Calculations on γ′-Ni₃Al in #221 with EAM (force field) yield a volume of the unit cell (4 atoms) of 44.11 Å³.